Calculated properties

formula; space group; functional; result
Th2BeGa2Si3; P6_3/mmc, hexagonal; r²SCAN; "unit cell volume 322.2 Å³; number of atoms in the cell 16"
InAlN2; Cm; r2SCAN+rVV10; "unit cell volume 303.6 Å³; number of formula units Z 6"
Ti2MoCu; P4/mmm; WC; volume of the unit cell (Z = 1) 59.26 Å³
Mg2Sb4SiBr8; P3m1, trigonal; r2SCAN+rVV10; "unit cell volume 965.4 Å³; number of formula units Z 2"
PtCuPS2; Cmc2_1, orthorhombic; GGA-PBEsol; "unit cell volume 325.0 Å³; number of atoms in the cell 20; volume per atom 16.25 Å³"
Ti3SbH; Pm-3m, cubic; GGA-PBEsol; cell volume V (5 atoms) 69.25 Å³
Cs3PdAu; Pnma, orthorhombic; GGA-PBE; volume of the unit cell (Z = 4) 1078 Å³
zinc-blende magnesium telluride; -; PET-OMat-S (machine-learned potential); "unit cell volume (8 atoms) 276.3 Å³; volume per atom 34.54 Å³"
LuOCl; P4/nmm; RPBE; "cell volume V 121.9 Å³; number of atoms in the cell 6; volume per atom 20.32 Å³"
Hf3Cu; Pm-3m; PET-OMat-S (machine-learned potential); conventional cell volume (4 atoms) 78.05 Å³
CsHgBrI2; P2_1/m, monoclinic; r²SCAN; "volume of the unit cell (10 atoms) 468.3 Å³; volume per atom 46.83 Å³"
calcium nickel nitride; P4/mmm, tetragonal; MACE-MPA-0 (machine-learned potential); "cell volume 44.71 Å³; number of formula units Z 1"